Ti₂PdNi₃Al₂ in P3m1, +1% uniaxial strain along [1-100]
functional: PBEsol+DMFT
largest lasting moment of a d shell in the paramagnet: 0.140 μB
largest instantaneous moment of a d shell: 1.622 μB
mass enhancement of the quasiparticles: 1.189

TiRhPdSn in I-4m2
functional: r2SCAN
shear modulus: 54.4 GPa
Young's modulus: 148 GPa
Poisson ratio: 0.36
density: 9.77 g/cm³
hydrostatic bulk modulus: 177 GPa
universal anisotropy index: 0.49

tetragonal BaAl₂Te₄(100)/hexagonal cadmium selenide (101̄0) heterojunction
functional: r2SCAN+rVV10 with HSE06 band edges
valence offset (film less substrate): 0.14 eV
conduction offset (film less substrate): 0.70 eV

ScPd₅Te in P4/mmm
functional: r2SCAN
bulk modulus: 136 GPa

Mg₂Ti₃O₈ in P6₃mc
functional: r2SCAN
remark: has imaginary modes
electronic permittivity: 4.59
refractive index: 2.14
birefringence: 0.462
reflectance below the gap: 0.132
electronic polarisability: 18.4 Å³ per formula unit
highest polar longitudinal frequency: 767 cm-1

GeSiO₄ in P3₁21, n-type carriers
functional: r2SCAN with spin–orbit coupling
Seebeck coefficient at 600 K (doping 1e+18 per cm³): -491 μV/K
Seebeck coefficient at 600 K (doping 1e+19 per cm³): -296 μV/K
Seebeck coefficient at 600 K (doping 1e+20 per cm³): -123 μV/K

Al₄NPAs₂ in Pmm2
functional: PBEsol
formation energy: -0.5 eV/atom

ScAlN₂ in Pmc2₁
functional: HSE06
computed least direct gap: 4.30 eV
density: 3.43 g/cm³
energy above competing phases: 195 meV/atom

Sr₃CdFe₄O₁₂ in I4/mmm
functional: r2SCAN
remark: the magnetic order is undecided
largest atomic moment: 3.15 μB
magnetisation: 0.00 T
size of the spin polarisation at Fermi level: 0.00 %
lead of parallel spins over the best other order: -1.9 meV per magnetic atom

FrLiHgTe₂ in I4̄m2
functional: SCAN
electron effective mass: 0.11 m_e

Fe₂Co₃Ga in P3̄m1
functional: PBEsol+DMFT
largest lasting moment of a d shell in the paramagnet: 2.512 μB
largest instantaneous moment of a d shell: 2.732 μB

C₄H₁₈N₂O₉P₂Zn in P1̄
functional: HSE06
computed least direct gap: 6.83 eV
computed band gap with spin-orbit coupling: 6.83 eV

InAlO3 in R-3, at 600 K
functional: r2SCAN
lattice thermal conductivity within one 100 nm grain (a): 4.3 W/(m K)
lattice thermal conductivity within one 100 nm grain (b): 4.3 W/(m K)
lattice thermal conductivity within one 100 nm grain (c): 4.1 W/(m K)

Rb₃Y₂NpSe₆ in C2/m
functional: r2SCAN+rVV10
mean Bader charge (Rb): 0.79 e
mean Bader charge (Y): 1.98 e
mean Bader charge (Np): 1.81 e
mean Bader charge (Se): -1.35 e

Pt₄Fe₄Ga in I4/mmm
functional: PBEsol
density of states within about 0.2 eV of the Fermi level: 0.924 states/eV per atom
spin polarisation near the Fermi level: -57.36 %
shear modulus (Hill average): 72.94 GPa
Young's modulus (Hill average): 196.8 GPa
elastic constant C11: 341.1 GPa
elastic constant C12: 135.9 GPa

glassy La₂O₃–Nb₂O₅–BaO (44.2 mol% La₂O₃, 32.7 mol% Nb₂O₅, 23 mol% BaO)
functional: r2SCAN+rVV10
remark: a learned potential made the glass; this method failed its lab check; its conductivities tend to be low
Allen-Feldman thermal conductivity at 300 K: 0.645 W/(m K)
thermal diffusivity at 300 K: 0.310 mm²/s

Tl₂AgPSe₄ in I4̄
functional: r2SCAN+rVV10 shifted to the HSE06 gap
refractive index at 589 nm (across c): 3.44
refractive index at 589 nm (along c): 3.24

Mg₂HgCd₂S₅ in I4̄m2, at 1.5 GPa
functional: r2SCAN
volume: 24 Å³/atom

NbVF₆ in P1̄
functional: r2SCAN+U
mean Bader basin volume (Nb): 10.7 Å³
mean Bader basin volume (V): 10.0 Å³
mean Bader basin volume (F): 15.5 Å³

Cs₂IrPdO₆ in P3̄m1, v_Cs⁰, 30-atom cell
functional: HSE06
remark: not the ground state; doubtful: the run may have ended in a false, metastable or unconverged electronic or spin state
computed gap between filled and empty levels: 0.000 eV

BaWS4 in P21/c
functional: r2SCAN+rVV10
hole mass (at 8° from the normal to the bc plane): 0.86 m_e
hole mass (along b): 2.5 m_e
hole mass (at 8° from c): 5.1 m_e

ThRh₂B₂C in I4/mmm
functional: PBEsol with spin–orbit coupling
plasma energy (a): 4.1 eV
plasma energy (c): 4.8 eV

Ca3MgSn2 in Ibam
functional: r2SCAN
mean phonon frequency (Ca): 146 cm-1
mean phonon frequency (Mg): 188 cm-1
mean phonon frequency (Sn): 95 cm-1

Rb₄H₂ClBr in P2/m, at 6 GPa
functional: PBEsol
remark: without LO-TO splitting
highest zone-center phonon: 833 cm-1

SrNiF₆ in R3̄
functional: GW (G₀W₀@PBE)
computed band gap: 4.7 eV

inverse spinel dizinc stannate in Imma, Sb_Sn, in the growth that favours it most
functional: r2SCAN with HSE06 band edges
formation energy with Fermi level at valence band top (charge +1): -2.41 eV

HfZr₃O₈ in P1̄, n-type carriers
functional: HSE06 with spin–orbit coupling
highest power factor over relaxation time (300 K): 8.1 ×10¹⁰ W/(m K² s)
highest power factor over relaxation time (600 K): 18 ×10¹⁰ W/(m K² s)
highest power factor over relaxation time (900 K): 28 ×10¹⁰ W/(m K² s)

Lu₅Si₃ contact on silicon(001), with Ca segregation
functional: r2SCAN with HSE06 band edges
remark: this method failed its lab check
electron barrier: 0.19 eV
hole barrier: 0.93 eV

La₈CoNi₂Ru in P2/m
functional: r2SCAN
field gradient Vzz (Co): 4.83 ×10²¹ V/m²
field gradient's asymmetry (Co): 0.87
quadrupole coupling size (Co): 49.1 MHz
highest NQR line (Co): 9.66 MHz
field gradient Vzz (Ni): -7.85 ×10²¹ V/m²
field gradient's asymmetry (Ni): 0.53

C₃₂H₃₄Cl₄O₆W₂ in P1̄
functional: r2SCAN+rVV10
electrons per atom (filled shells, O 2p): 4.4
band centre from the valence band top (filled shells, O 2p): -6.88 eV
electrons per atom (filled shells, Cl 3p): 5.0
band centre from the valence band top (filled shells, Cl 3p): -3.96 eV

Pd8Sb3 in R-3c
functional: r2SCAN
mean Bader charge (Pd): -0.22 e
mean Bader charge (Sb): 0.60 e

Ce3Pd3Bi4 in I-43d
functional: r2SCAN+rVV10
density: 10.3 g/cm³